Computed values

Calculations on LiY5S8 in I-4 with HSE yield a calculated E_gap of 2.92 eV.

Measurements on Y2O3 (C2/m) find a refractive index of 1.97 (B, at 589 nm). Measurements on Y2O3 (Ia-3) find an electronic permittivity of 3.72 (square of refractive index). With GGA-PBEsol, we obtain for B-type Y2O3 a minimum optical phonon frequency ω_min at the Γ point (imaginary modes negative) of 90.35 cm⁻¹, a relative permittivity ε_r (electronic contribution, averaged over directions) of 4.410 and a n_avg (long-wavelength limit, mean over directions) of 2.100.

With r2SCAN+rVV10, we obtain for AlHfZrOxNy glass (Al:Hf:Zr = 76:13:11, O:N = 63:37) (remark: a learned potential made the glass) a dielectric constant (electronic part) of 3.99 and a static dielectric constant (electronic + ionic) of 12.6.

With r2SCAN + SOC, we obtain for KMnCl3·2H2O in P-1 a μ₀M_spin of 0.33 T.

Calculations on LaMgRh in Pnma with r²SCAN yield an interband contribution to ε_2 at 0.5 eV of 72, an interband contribution to ε_2 at 0.75 eV of 43, an interband contribution to ε_2 at 1 eV of 34, an interband contribution to ε_2 at 1.25 eV of 27, an interband contribution to ε_2 at 1.5 eV of 20 and an interband contribution to ε_2 at 2 eV of 22.

With r2SCAN with HSE06 band edges, we obtain for a F atom occupying a S lattice site in AgCuHgGeS4 in I-4 a (0/+1) defect level above the top of the valence band of 1.03 eV and a (0/+1) defect level below the bottom of the conduction band of 0.01 eV.

Calculations on Sr2Ga2O5 in Pbca with r²SCAN yield a shear modulus of 45 GPa and a Young's modulus E of 113 GPa.

Calculations on a Mg atom occupying an Al lattice site in K3Al2As3 in P2_1/m with r2SCAN+rVV10 with HSE06 band edges (remark: further charges may be stable) yield a ZPL (e⁻ capture at q = 0) of 1.65 eV, a structural relaxation energy after a defect of charge 0 captures an electron of 0.36 eV, a mean phonon energy E_ph for capture of an electron by the 0 charge state of 26 meV, a lower limit of the Huang-Rhys parameter for electron capture at q = 0 of 13.8, a classical nonradiative multiphonon (NMP) barrier for electron capture in charge state 0 of 1.15 eV and an emission peak energy for radiative electron capture in charge state 0 of 1.29 eV.